A N vacancy defect (Vac$_\text{N}$) in hexagonal Ba$_{3}$Ir(CN)$_{3}$ in P6$_{3}$/m was studied in HSE06, where its donor level (0/+) above E$_{v}$ equals 0.68 eV, its donor level (0/+) below E$_{c}$ equals 0.46 eV, its acceptor level (-/0) above E$_{v}$ equals 0.94 eV and its acceptor level (-/0) below E$_{c}$ equals 0.19 eV.

Interstitial H in CdGaAsS in R3m was studied in HSE06, where its donor level (0/+) above E$_{v}$ equals 1.39 eV and its donor level (0/+) below E$_{c}$ equals 0.00 eV.

Within HSE06, a Se vacancy defect (Vac$_\text{Se}$) in tetragonal Mg$_{2}$HgZnSe$_{4}$ in I-42m (remark: further charges may be stable) is found to have a transition level (0/2+) above E$_{v}$ of 1.14 eV and a transition level (0/2+) below E$_{c}$ of 0.99 eV.

Within r2SCAN with HSE06 band edges, Mg on the In site (Mg$_\text{In}$) in monoclinic RbIn$_{5}$S$_{8}$ in C2/m (site 2d at 0 0.5 0.5) is found to have a transition level (-/+) above E$_{v}$ of 0.46 eV and a transition level (-/+) below E$_{c}$ of 1.87 eV.

Al on the Ti site (Al$_\text{Ti}$) in orthorhombic TiGeO$_{4}$ in Cmmm was studied in DD-RSH-CAM (remark: further charges may be stable), where its acceptor level (-/0) above E$_{v}$ equals 1.07 eV and its acceptor level (-/0) below E$_{c}$ equals 2.82 eV.

Within HSE06, As vacancy in CaAl2Si2-type BaCd2As2 in P-3m1 (remark: further charges may be stable) is found to have a donor level (0/+) above E$_{v}$ of 0.98 eV and a donor level (0/+) below E$_{c}$ of 0.00 eV.

Mg on In's site in InGaN2 in Pmc21 was studied in DD-RSH-CAM, where its acceptor level (-/0) above E$_{v}$ equals 0.05 eV and its acceptor level (-/0) below E$_{c}$ equals 1.67 eV.

Within HSE06, Cl on the O site (Cl$_\text{O}$) in orthorhombic CdZnO$_{2}$ in Pna2$_{1}$ (site 4a at 0.1 0.14 0.41) is found to have a donor level (0/+) above E$_{v}$ of 1.58 eV and a donor level (0/+) below E$_{c}$ of 0.02 eV.

A Zn-on-Se antisite defect (Zn$_\text{Se}$) in tetragonal MgZn$_{3}$Se$_{4}$ in I-42m was studied in HSE06, where its double donor level (+/2+) above E$_{v}$ equals 1.59 eV, its double donor level (+/2+) below E$_{c}$ equals 1.09 eV, its donor level (0/+) above E$_{v}$ equals 1.71 eV, its donor level (0/+) below E$_{c}$ equals 0.97 eV, its acceptor level (-/0) above E$_{v}$ equals 2.58 eV and its acceptor level (-/0) below E$_{c}$ equals 0.10 eV.

H in an interstitial position (H$_\text{i}$) in monoclinic Mg$_{2}$Pt$_{3}$O$_{8}$ in C2/m was studied in DD-RSH-CAM, where its donor level (0/+) above E$_{v}$ equals 2.53 eV, its donor level (0/+) below E$_{c}$ equals 1.60 eV, its acceptor level (-/0) above E$_{v}$ equals 3.37 eV and its acceptor level (-/0) below E$_{c}$ equals 0.76 eV.

Within HSE06, a Si vacancy defect (Vac$_\text{Si}$) in monoclinic Cu$_{2}$ZnSiSe$_{2}$S$_{2}$ in C2 is found to have a double donor level (+/2+) above E$_{v}$ of 0.38 eV, a double donor level (+/2+) below E$_{c}$ of 1.68 eV, a transition level (-/+) above E$_{v}$ of 0.59 eV, a transition level (-/+) below E$_{c}$ of 1.47 eV, a transition level (4-/3-) above E$_{v}$ of 1.92 eV and a transition level (4-/3-) below E$_{c}$ of 0.14 eV.

Ge vacancy in Sr3GeO5 in P4/ncc was studied in r2SCAN with HSE06 band edges, where its double acceptor level (2-/-) above E$_{v}$ equals 1.92 eV, its double acceptor level (2-/-) below E$_{c}$ equals 2.71 eV, its triple acceptor level (3-/2-) above E$_{v}$ equals 2.41 eV, its triple acceptor level (3-/2-) below E$_{c}$ equals 2.21 eV, its transition level (4-/3-) above E$_{v}$ equals 2.57 eV and its transition level (4-/3-) below E$_{c}$ equals 2.05 eV.

Within r2SCAN+rVV10 with HSE06 band edges, a Rb vacancy defect (Vac$_\text{Rb}$) in hexagonal rubidium antimonide (site 4f at 1/3 2/3 0.58) (remark: further charges may be stable) is found to have an acceptor level (-/0) above E$_{v}$ of 0.43 eV and an acceptor level (-/0) below E$_{c}$ of 0.22 eV.

Within HSE06, a Cu vacancy defect (Vac$_\text{Cu}$) in tetragonal Cu$_{2}$MgTiS$_{4}$ in I-42m is found to have an acceptor level (-/0) above E$_{v}$ of 0.16 eV and an acceptor level (-/0) below E$_{c}$ of 1.79 eV.

Within HSE06, Li on the Sr site (Li$_\text{Sr}$) in tetragonal BaSr$_{2}$F$_{6}$ in I4/mmm (remark: further charges may be stable) is found to have an acceptor level (-/0) above E$_{v}$ of 1.38 eV and an acceptor level (-/0) below E$_{c}$ of 7.28 eV.

Nb on Zr's site in orthorhombic-I ZrO2 in Pbca was studied in r2SCAN with HSE06 band edges, where its acceptor level (-/0) above E$_{v}$ equals 4.33 eV.

Fe on the Ca site (Fe$_\text{Ca}$) in orthorhombic dicalcium stannide (site 4c at 0.16 0.25 0.57) was studied in r2SCAN with HSE06 band edges, where its acceptor level (-/0) above E$_{v}$ equals 0.21 eV and its acceptor level (-/0) below E$_{c}$ equals 0.18 eV.

Within HSE06, a vanadium vacancy defect (Va$_\text{V}$) in triclinic CaBi$_{6}$V$_{4}$O$_{20}$ in P-1 (site 2i at 0.06 0.27 0.76) is found to have a double acceptor level (2-/-) above E$_{v}$ of 1.82 eV, a double acceptor level (2-/-) below E$_{c}$ of 2.16 eV, a transition level (5-/2-) above E$_{v}$ of 1.92 eV and a transition level (5-/2-) below E$_{c}$ of 2.06 eV.

Within DD-RSH-CAM, H in an interstitial position (H$_\text{i}$) in monoclinic CuAuSe$_{4}$ in P2$_{1}$/m is found to have a donor level (0/+) above E$_{v}$ of 0.38 eV and a donor level (0/+) below E$_{c}$ of 0.02 eV.

Within r2SCAN with HSE06 band edges, interstitial P in GaAlP2 in P-4m2 (remark: further charges may be stable) is found to have a transition level (+/3+) above E$_{v}$ of 0.01 eV, a transition level (+/3+) below E$_{c}$ of 2.27 eV, a transition level (-/+) above E$_{v}$ of 1.32 eV and a transition level (-/+) below E$_{c}$ of 0.97 eV.

Within HSE06, a defect pair of a Si self-interstitial and As on a lattice site (Si$_\text{i}$–As$_\text{Si}$) in diamond cubic silicon in Fd-3m is found to have a transition level (+/3+) above E$_{v}$ of 0.15 eV and a transition level (+/3+) below E$_{c}$ of 0.99 eV.

A Mg vacancy defect (Vac$_\text{Mg}$) in T2-MgAl$_{2}$C$_{2}$ was studied in HSE06 (remark: further charges may be stable), where its acceptor level (-/0) above E$_{v}$ equals 0.02 eV, its acceptor level (-/0) below E$_{c}$ equals 2.47 eV, its double acceptor level (2-/-) above E$_{v}$ equals 0.09 eV and its double acceptor level (2-/-) below E$_{c}$ equals 2.40 eV.

A defect pair of Li on the Ga site and Cl on the O site (Li$_\text{Ga}$–Cl$_\text{O}$) in beta-gallium oxide was studied in r2SCAN, where its donor level (0/+) above E$_{v}$ equals 0.31 eV and its acceptor level (-/0) above E$_{v}$ equals 0.58 eV.

Within r2SCAN+rVV10 with HSE06 band edges, Br on Se's site in monoclinic As2Se3 in P21/c (site 4e at 0.13 0.62 0.6) is found to have a donor level (0/+) above E$_{v}$ of 1.03 eV, a donor level (0/+) below E$_{c}$ of 0.97 eV, an acceptor level (-/0) above E$_{v}$ of 1.51 eV and an acceptor level (-/0) below E$_{c}$ of 0.49 eV.